Calculated properties

r2SCAN+rVV10 with HSE06 band edges run on C₁₇H₁₆N₂ in P1̄, triclinic, N vacancy, 2i site, fractional coordinates 0.17, 0.87, 0.19, in equilibrium with the competing phases the host would decompose into finished: formation energy E_f of the defect with charge +1 for a Fermi level at the top of the valence band = -0.28 eV, formation energy E_f of the defect with charge 0 for a Fermi level at the top of the valence band = 0.08 eV, formation energy E_f of the defect with charge -1 for a Fermi level at the top of the valence band = 3.14 eV
r2SCAN+rVV10 run on amorphous Ge32Se63S5 (remark: a learned potential made the glass) finished: average Born effective charge of Ge = 2.37 e, average Born effective charge of S = -1.51 e, average Born effective charge of Se = -1.09 e
rVV10 run on HfPtSSe₃ in P3m1, trigonal, at 1.5 GPa finished: lowest q = 0 optical phonon frequency ν_opt (minus sign if imaginary) = 29.05 cm-1
HSE06 + spin-orbit coupling run on ZrRhBi in F-43m, electrons finished: thermoelectric power at 600 K and a carrier density of 1e+18 cm⁻³ = -743 μV/K, thermoelectric power at 600 K and a carrier density of 1e+19 cm⁻³ = -545 μV/K, thermoelectric power at 600 K and a carrier density of 1e+20 cm⁻³ = -347 μV/K, thermoelectric power at 600 K and a carrier density of 1e+21 cm⁻³ = -156 μV/K
r²SCAN run on PbTe in P63/mmc, started as wurtzite finished: mass density = 6.456 g/cc, average distance from each atom to its closest neighbor = 3.175 Å, lattice parameter a = 5.499 Å, cell length c = 6.575 Å, minimum Pb–neighbor distance d_min = 3.175 Å; vs lab value: PbTe (Fm-3m): density = 8.16 g/cm³ (given as specific gravity)
r2SCAN+rVV10 run on Ba₂PuS₆ in P4₂/nmc, tetragonal finished: distance to the convex hull = 0.0 meV per atom, cohesive energy per atom = 4.74 eV/atom, mass density = 5.11 g/cc, formation energy E_f calculated with spin–orbit coupling (SOC) = -1.781 eV/atom
r2SCAN + spin-orbit coupling run on Pd5Pt in Cmmm finished: magnetization due to electron spin = 0.33 T
HSE run on Y₂CI₂, Sc on the Y site in a sheet, 1/14 substitution finished: conduction band minimum below the vacuum level = 4.4 eV
r²SCAN run on TiMnGa in I4mm finished: mean atomic volume = 14 Å^3/atom
r2SCAN+U run on PbFeGe3O7(OH)2·H2O in P21/m, at 300 K finished: 50% thermal conductivity accumulation frequency = 47 cm-1
r2SCAN+U run on In₂CrSbO₈ in Cmmm, orthorhombic finished: shear modulus = 85.1 GPa, modulus of elasticity = 223 GPa, Poisson's ratio (μ) = 0.31, mass density = 6.30 g/cc, bulk modulus of elasticity = 192 GPa, Ranganathan–Ostoja-Starzewski anisotropy index = 2.0
r²SCAN run on Ti₉Si₅Te₂ in P2₁/c, monoclinic finished: mean atomic volume = 16 Å^3/atom
r2SCAN+U+rVV10 run on NaMnPuBr₆ in P3̄1c, trigonal finished: electron density-of-states effective mass = 17 m0, N_c at 300 K = 1.7e+21 per cm³, splitting between the lowest CB and the next like-spin CB = 0.00 eV, absolute energy difference between the majority- and minority-spin conduction band edges = 0.01 eV, DOS effective mass m*_DOS (holes) = 17 m0, effective density of states at the valence band edge at 300 K = 1.7e+21 per cm³
r²SCAN run on tetragonal Mn2B in I4/mcm finished: shear modulus = 175 GPa, modulus of elasticity = 414 GPa
r2SCAN+rVV10 run on Cs₆K₃AlSb₄ in P6₃/mmc, hexagonal finished: effective mass of electrons = 0.42 m0
r²SCAN run on CePd₃As₂ in C2/m, monoclinic finished: Drude plasma frequency = 1.89 eV, root-mean-square Fermi velocity = 2.23 ×10⁵ m/s, electrical resistivity times electron MFP = 33.7 ×10⁻¹⁶ Ω m², minimum plasma frequency = 1.49 eV, largest principal value of ω_p = 2.17 eV, figure of merit ρλ along the optimal transport axis = 28.2 ×10⁻¹⁶ Ω m²